Computed values

With r²SCAN+rVV10, we obtain for BaNaSb in Pnma a unit cell volume (Z = 4) of 414.1 Å³ and a volume per atom of 34.51 Å³.

Calculations on CdHgTe5Zn3 in Imm2 with LDA yield a unit cell volume of 595.5 Å³ and a number of formula units Z of 2.

Calculations on Hg3MgS2Se2 in R3m with PBEsol yield a cell volume (hexagonal axes) of 635.2 Å³ and a number of formula units Z of 3.

Calculations on NaBi3O3SICl in P21/m with r²SCAN+rVV10 yield a cell volume V of 416.4 Å³ and a number of formula units Z of 2.